First-principles data

DFT-r2SCAN run on SrCaMg in Pnma finished: E above hull = 52 meV/atom, cohesive energy per atom = 1.88 eV/atom, DOS at the Fermi level = 1.15 per eV per atom, bare Sommerfeld coefficient = 8.13 mJ/(mol K²), density = 2.14 g cm⁻³
DFT-r2SCAN run on Fe0.73B0.22C0.05 metallic glass (remark: a learned potential made the glass) finished: vibrational entropy S_vib at 300 K = 2.81 k_B per atom, zero-point vibrational energy = 52.8 meV/atom
PBEsol+DMFT run on NiAuIn in Imma, +0.8% [010] uniaxial strain finished: γ = 3.543 mJ/(mol K²)
DFT-r2SCAN run on Y6Al2ON in Fm-3m finished: E above hull = 0.0 meV/atom, cohesive energy per atom = 5.24 eV/atom, DOS at the Fermi level = 0.48 per eV per atom, bare Sommerfeld coefficient = 11.3 mJ/(mol K²), density = 4.81 g cm⁻³
DFT-r2SCAN run on Nb2Fe3Co in P63/mmc finished: E above hull = 52 meV/atom, cohesive energy per atom = 5.31 eV/atom, DOS at the Fermi level = 1.12 per eV per atom, bare Sommerfeld coefficient = 15.84 mJ/(mol K²), density = 8.40 g cm⁻³
DFT-r2SCAN run on TiTaMo6 in P4/mmm finished: E above hull = 37 meV/atom, cohesive energy per atom = 5.92 eV/atom, DOS at the Fermi level = 0.56 per eV per atom, bare Sommerfeld coefficient = 10.48 mJ/(mol K²), density = 10.54 g cm⁻³, formation enthalpy with spin-orbit coupling = -0.118 eV/atom
PBEsol+DMFT run on NiIn6 in P4/mmm finished: γ = 7.833 mJ/(mol K²)
r2SCAN+U run on CrIrO4 in I41md finished: E above hull = 0.0 meV/atom, DOS at the Fermi level = 0.33 per eV per atom, bare Sommerfeld coefficient = 4.74 mJ/(mol K²), density = 8.37 g cm⁻³, formation enthalpy with spin-orbit coupling = -1.605 eV/atom
DFT-r2SCAN run on CuAsTeO6 in P-31c finished: vibrational contribution to the entropy at 50 K = 18.0 J/(mol K), vibrational contribution to the entropy at 100 K = 51.3 J/(mol K), vibrational contribution to the entropy at 200 K = 117.9 J/(mol K), vibrational contribution to the entropy at 298 K = 177.3 J/(mol K), vibrational contribution to the entropy at 600 K = 310.5 J/(mol K), vibrational contribution to the entropy at 1000 K = 419.4 J/(mol K)
PBEsol+DMFT run on TiZrCGe in P-6m2 finished: γ = 3.508 mJ/(mol K²)
PBEsol+DMFT run on NiZnSi in P42/mmc finished: γ = 3.438 mJ/(mol K²)
DFT-r2SCAN run on Ac2WMoN6 in P4mm finished: E above hull = 22 meV/atom, cohesive energy per atom = 6.06 eV/atom, DOS at the Fermi level = 0.11 per eV per atom, bare Sommerfeld coefficient = 2.5 mJ/(mol K²), density = 9.91 g cm⁻³, formation enthalpy with spin-orbit coupling = -1.112 eV/atom
DFT-r2SCAN run on La8Al in I4/mmm finished: E above hull = 66 meV/atom, cohesive energy per atom = 3.94 eV/atom, DOS at the Fermi level = 1.27 per eV per atom, bare Sommerfeld coefficient = 26.91 mJ/(mol K²), density = 6.16 g cm⁻³
DFT-r2SCAN run on Mg3Pd4Al7 in C2/m finished: E above hull = 91 meV/atom, cohesive energy per atom = 3.85 eV/atom, DOS at the Fermi level = 0.31 per eV per atom, bare Sommerfeld coefficient = 10.4 mJ/(mol K²), density = 4.81 g cm⁻³
PBEsol+DMFT run on TaWV2S8 in Pmm2 finished: γ = 30.00 mJ/(mol K²)
DFT-r2SCAN run on Ba5Zn in C2/m finished: E above hull = 24 meV/atom, cohesive energy per atom = 2.00 eV/atom, DOS at the Fermi level = 1.00 per eV per atom, bare Sommerfeld coefficient = 14.16 mJ/(mol K²), density = 3.81 g cm⁻³